r²SCAN+U predicts that Ba2FeRuO6 [#225] has a net spin moment of 0.00 μB/atom.
r2SCAN gives NiRhIn2 [P4/mmm] a density of states at the Fermi level of 0.58 per eV per atom.
GLLB-SC gives Ga6PAs5 [#5] (+3% uniaxial strain along [100]) an orientationally averaged effective hole mass (harmonic average) of 0.114 m0.
r²SCAN with HSE06's shift predicts that amorphous Ag21Te79 (remark: a learned potential made the glass) has an index of refraction at 1550 nm of 5.529.
r²SCAN+U predicts that FrCoFeF6 [Imma] has an onset of opposite-spin states below the top of the valence band of 0.48 eV and a spin splitting between the conduction band edges of 2.04 eV.
r2SCAN predicts that Sr2Pd3Sn [#166] has a V/N of 22.0 Å³/atom.
HSE06 with spin–orbit coupling gives electron carriers in zircon-type ScAsO4 [#141] a thermopower at 900 K for a doping level of 1e+18 cm⁻³ of -583 μV/K, a thermopower at 900 K for a doping level of 1e+19 cm⁻³ of -387 μV/K, a thermopower at 900 K for a doping level of 1e+20 cm⁻³ of -209 μV/K and a thermopower at 900 K for a doping level of 1e+21 cm⁻³ of -104 μV/K.
HSE06 predicts that η-AuSn4 [Ccce] (+1.6% uniaxial strain along [100]) has a DOS within ~0.2 eV of EF of 0.396 states/eV per atom and an applied uniaxial stress (σ > 0 for tension) of 1.059 GPa.
HSE06 predicts that N on O's site in Mg3TeO6 [R3] (site 9b at 0.04 0.7 0.77) has a transition level ε(+/0) measured from the VBM of 1.27 eV, a transition level ε(+/0) measured down from the CBM of 3.77 eV, a transition level ε(0/-) measured from the VBM of 2.97 eV and a transition level ε(0/-) measured down from the CBM of 2.07 eV.
r2SCAN predicts that Mg2IrPt9 [#123] has an absolute local spin moment on Ir including SOC of 0.65 μ_B and a total spin magnetic moment with spin-orbit coupling of 1.53 μB per formula unit.
HSEsol gives Tl2O [#166] a theoretical energy gap of 0.92 eV.
r²SCAN+U predicts that cubic FeF3 [#221] has a K/G of 2.19, a longitudinal speed of sound of 7.51 km/s, a vt of 4.00 km/s, a vm of 4.47 km/s, a TD of 548 K and a glass limit of κ_lat of 1.5 W/(m·K).
r²SCAN with HSE06 band edges gives Fe at an interstitial site (Fe_i) in hexagonal GaN (in the growth that favours it most) an E_form (EF at midgap) of 4.94 eV.
r²SCAN+rVV10 with HSE06 band edges predicts that an O-on-N substitution (O_N) in Zn(N3)2 [#14] (site 4e at 0.16 0.54 0.67, in equilibrium with the phases into which the crystal would decompose) has an E_form (EF at midgap) of 1.16 eV.
r2SCAN predicts that CsCl-type ZrZn(100) surface (top layer Zr, then Zn) has a work function Φ of 4.03 eV.
r2SCAN gives NdYCu2O4 [#164] an electron effective mass m* of 0.77 m0.
r2SCAN predicts that double perovskite LiLa2OsO6 (at 300 K) has a frequency ω at which the normalized cumulative κL of 100 nm grains reaches 50% of 56 cm-1 and a frequency ω at which the normalized cumulative κL of 100 nm grains reaches 90% of 157 cm-1.
r2SCAN gives NaZnPO4 [#14] (at 300 K) a ρc_v of 2.13 MJ/(m³ K).
r²SCAN with spin–orbit coupling predicts that LaAlGe [#109] (remark: The undoped crystal's own electrons and holes change the coefficient by 10 μV/K or more up to 10²⁰ per cm³ at 300 K, up to 10²¹ at 600 K and up to 10²¹ at 900 K, and the second set's often at heavier doping and lower temperature too. Those values, of which some even have their sign reversed, hang on the overlap, and on giving electrons and holes the same relaxation time. r2SCAN can close a real gap. HSE06 gives these bands no gap) has a thermopower S (undoped, a direction, 300 K) of -14 μV/K, a thermopower S (undoped, a direction, 600 K) of -3 μV/K, a thermopower S (undoped, a direction, 900 K) of -3 μV/K, a Seebeck coefficient Sc of the undoped material at 300 K of 14 μV/K, a Seebeck coefficient Sc of the undoped material at 600 K of 14 μV/K and a Seebeck coefficient Sc of the undoped material at 900 K of -1 μV/K.
r²SCAN+rVV10 with HSE06 band edges gives a vacant Se site (Va_Se) in SrLaAsSe [#160] (remark: further charges may be stable) a transition level ε(2+/+) measured from the VBM of 0.69 eV and a transition level ε(2+/+) measured down from the CBM of 0.68 eV.
HSE06 gives electrons in Ba3Tb2O5Cl2 [I4/mmm] a thermopower at 300 K for a doping level of 1e+18 cm⁻³ of -448 μV/K, a thermopower at 300 K for a doping level of 1e+19 cm⁻³ of -254 μV/K, a thermopower at 300 K for a doping level of 1e+20 cm⁻³ of -94 μV/K and a thermopower at 300 K for a doping level of 1e+21 cm⁻³ of -26 μV/K.
r2SCAN gives La4CoTe [C2/c] a La 5d orbital occupancy per atom of 2.3, a barycentre of the filled part of the La 5d band referenced to the Fermi energy of -1.48 eV, a La 4f orbital occupancy per atom of 0.2, a barycentre of the filled part of the La 4f band referenced to the Fermi energy of -1.30 eV, a Co 3d orbital occupancy per atom of 7.9 and a barycentre of the filled part of the Co 3d band referenced to the Fermi energy of -1.67 eV.
r2SCAN gives Lu3Pd4 [R-3] a plasma frequency of 3.34 eV, an rms electron group velocity at EF of 4.85 ×10⁵ m/s, a ρ·λ of 22.5 ×10⁻¹⁶ Ω m², a lowest free-carrier plasma energy of 3.22 eV, a Drude plasma energy (maximum over directions) of 3.40 eV and a resistivity–mean free path product along the best axis of 22.3 ×10⁻¹⁶ Ω m².
HSE06+D3 gives C13H10N4Se5 [C2] (remark: doubtful: the cells may differ in a second way, such as a distortion that only some of them made, so their differences needn't come from the stated change) a V/N of 13.0 Å³/atom.